{"compound": "monoclinic La2AlLuO6", "space_group": "Pm", "method": "DFT-PBEsol", "remark": "doubtful", "directional harmonic mean hole mass ⟨1/mh*⟩⁻¹ [mₑ]": 2.004}
{"compound": "rhombohedral SbAt3", "space_group": "R-3", "system": "2D slab, 1L", "method": "optB88-vdW", "directional harmonic mean hole mass ⟨1/mh*⟩⁻¹ [mₑ]": 1.124}
{"compound": "Y2CBr2", "space_group": "R-3m", "system": "sheet, 1 layer", "method": "r2SCAN+D3(BJ)-ATM", "remark": "doubtful", "directional harmonic mean hole mass ⟨1/mh*⟩⁻¹ [mₑ]": 0.810}
{"compound": "KAuSe", "space_group": "Pnma", "method": "DFT-PBEsol", "directional harmonic mean hole mass ⟨1/mh*⟩⁻¹ [mₑ]": 1.851, "GH [GPa]": 4.60, "modulus of elasticity (Hill average) [GPa]": 11.73, "maximum zone-centre vibrational frequency of the computational cell [1/cm]": 241.4, "Poisson's ratio (Hill)": 0.274, "polycrystalline longitudinal sound velocity [km s⁻¹]": 1.657}
{"compound": "rhombohedral Al7NAs6", "space_group": "R3m", "method": "DFT (r2SCAN)", "directional harmonic mean hole mass ⟨1/mh*⟩⁻¹ [mₑ]": 0.316}
{"compound": "tetragonal xenon difluoride", "space_group": "I4/mmm", "system": "+1.5% strain applied along the [001] axis", "method": "r2SCAN+rVV10", "directional harmonic mean hole mass ⟨1/mh*⟩⁻¹ [mₑ]": 1.896}
{"compound": "tetragonal ordered Ba0.25Ca0.75S", "space_group": "P4/mmm", "method": "MS0", "remark": "doubtful", "directional harmonic mean hole mass ⟨1/mh*⟩⁻¹ [mₑ]": 0.563}
{"compound": "wolframite indium tantalate", "space_group": "P2/c", "method": "mBEEF", "directional harmonic mean hole mass ⟨1/mh*⟩⁻¹ [mₑ]": 2.085, "50th-percentile optical transition energy [eV]": 8.164}
{"compound": "rhombohedral CaSbO3", "space_group": "R-3", "method": "hybrid DFT (HSE06)", "remark": "doubtful", "directional harmonic mean hole mass ⟨1/mh*⟩⁻¹ [mₑ]": 1.208}
{"compound": "orthorhombic bromine", "space_group": "Cmce", "system": "at 4 gigapascals", "method": "r2SCAN+rVV10", "remark": "doubtful", "directional harmonic mean hole mass ⟨1/mh*⟩⁻¹ [mₑ]": 0.431}
{"compound": "cubic Hf3N4", "space_group": "I-43d", "method": "DFT-PBEsol", "directional harmonic mean hole mass ⟨1/mh*⟩⁻¹ [mₑ]": 0.583}
{"compound": "tetragonal Ag2AlBO4", "space_group": "I-4", "method": "hybrid DFT (HSE06)", "remark": "doubtful", "directional harmonic mean hole mass ⟨1/mh*⟩⁻¹ [mₑ]": 2.684}
{"compound": "monoclinic InAl7As7P", "space_group": "Cm", "system": "(100) plane strained biaxially by +1.5%", "method": "DFT-PBEsol", "directional harmonic mean hole mass ⟨1/mh*⟩⁻¹ [mₑ]": 0.232, "strain energy per atom [meV/atom]": 4.834, "half-trace of the in-plane stress tensor (compression negative) [GPa]": 2.216}
{"compound": "monoclinic Rb2LaYTe4", "space_group": "P2/m", "method": "vdW-DF-cx", "directional harmonic mean hole mass ⟨1/mh*⟩⁻¹ [mₑ]": 0.392}
{"compound": "rhombohedral Y3SbO6", "space_group": "R-3", "method": "r2SCAN+rVV10", "remark": "doubtful", "directional harmonic mean hole mass ⟨1/mh*⟩⁻¹ [mₑ]": 2.128}
{"compound": "monoclinic MgSb2F8", "space_group": "C2/m", "method": "vdW-DF2", "directional harmonic mean hole mass ⟨1/mh*⟩⁻¹ [mₑ]": 1.984}
{"compound": "Mg3Cd3S4Se2", "space_group": "P3m1", "system": "-3% biaxial strain in the (0001) plane", "method": "GLLB-SC", "directional harmonic mean hole mass ⟨1/mh*⟩⁻¹ [mₑ]": 0.531}
{"compound": "C2H6Zn", "space_group": "P21/c", "method": "DFT (LDA)", "remark": "doubtful", "directional harmonic mean hole mass ⟨1/mh*⟩⁻¹ [mₑ]": 2.410}
{"compound": "triclinic C9H5N", "space_group": "P-1", "system": "(001) plane strained biaxially by -1.5%", "method": "AK13", "directional harmonic mean hole mass ⟨1/mh*⟩⁻¹ [mₑ]": 8.258}
{"compound": "tetragonal Rb2Mg2SbBi", "space_group": "P4mm", "method": "DFT-PBEsol", "directional harmonic mean hole mass ⟨1/mh*⟩⁻¹ [mₑ]": 0.435, "GH [GPa]": 13.14, "modulus of elasticity (Hill average) [GPa]": 32.63, "elastic modulus C11 [GPa]": 49.36, "elastic modulus C12 [GPa]": 7.49}
{"compound": "ordered Hf0.5Zr0.5O2", "space_group": "Pm", "system": "3/3 SL", "method": "DFT-PBEsol", "remark": "doubtful", "directional harmonic mean hole mass ⟨1/mh*⟩⁻¹ [mₑ]": 3.070}
{"compound": "rhombohedral La2Sc3In2N7", "space_group": "R3m", "method": "DFT-PBEsol", "directional harmonic mean hole mass ⟨1/mh*⟩⁻¹ [mₑ]": 0.730, "GH [GPa]": 83.51, "modulus of elasticity (Hill average) [GPa]": 215.1, "elastic modulus C11 [GPa]": 282.0, "elastic modulus C12 [GPa]": 112.9}
{"compound": "rhombohedral ordered MgSe0.75Te0.25", "space_group": "R3m", "method": "DFT (r2SCAN)", "directional harmonic mean hole mass ⟨1/mh*⟩⁻¹ [mₑ]": 0.535}
{"compound": "cubic perovskite BaSiO3", "space_group": "Pm-3m", "method": "DFT (r2SCAN)", "remark": "doubtful", "directional harmonic mean hole mass ⟨1/mh*⟩⁻¹ [mₑ]": 0.948}